Compound & Space group & Functional & Remark & Result \\
\hline
Pb2CdSn2S5 & R-3m, no. 166 & r2SCAN & - & unit cell volume (hexagonal axes) 735.3 Å³; number of formula units Z 3 \\
MnNi4 & Immm, no. 71 & r2SCAN & - & unit cell volume (10 atoms) 111.7 Å³; volume per atom 11.17 Å³ \\
CaMgAgY & F-43m, no. 216 & HSE06 & - & unit cell volume (16 atoms) 428.9 Å³ \\
tetraarsenic trisulfide & P213, no. 198 & r²SCAN+rVV10 & - & unit cell volume (28 atoms) 781.8 Å³ \\
Tl2ZnZrS4 & C2/m, no. 12 & PBE & - & unit cell volume 380.5 Å³; number of formula units Z 2; volume per atom 23.78 Å³ \\
YCu3O6 & C2/c, no. 15 & r²SCAN+U & - & unit cell volume (Z = 4) 516.8 Å³; volume per atom 12.92 Å³ \\
Co2NiSn3 & Cmmm, no. 65 & r2SCAN & - & unit cell volume 204.5 Å³; number of formula units Z 2; volume per atom 17.04 Å³ \\
K2EuSiSe5 & P21/c, no. 14 & r²SCAN+rVV10 & - & unit cell volume 1002 Å³; number of formula units Z 4; volume per atom 27.83 Å³ \\
Au2NiGa & I4/mmm & SevenNet-l3i5 (machine-learned potential) & doubtful: it relaxed to a cell whose proportions differ from the given one's by over 8% & unit cell volume (8 atoms) 126.3 Å³ \\
Na2LiGdBr6 & R3, no. 146 & r²SCAN+rVV10 & - & unit cell volume (hexagonal axes, 30 atoms) 860.7 Å³ \\
KCu2Mg2V3O12 & C2/c & r2SCAN & - & unit cell volume 979.2 Å³; number of formula units Z 4 \\
thiospinel tricobalt tetrasulfide & - & r2SCAN & - & unit cell volume 792.2 Å³; number of formula units Z 8 \\
Ca4Cu4As2BiSb & Imm2 & r2SCAN & - & unit cell volume 528.4 Å³; number of atoms in the cell 24; volume per atom 22.01 Å³ \\
B2AlN3 & I-4m2 & PBEsol & - & unit cell volume (Z = 2) 87.31 Å³ \\
SrCoCdGa2 & P4/mmm, no. 123 & r2SCAN & - & unit cell volume (5 atoms) 106.0 Å³ \\
TiW2Re4 & I4mm, no. 107 & MACE-MPA-0 (machine-learned potential) & - & unit cell volume (14 atoms) 213.9 Å³; volume per atom 15.28 Å³ \\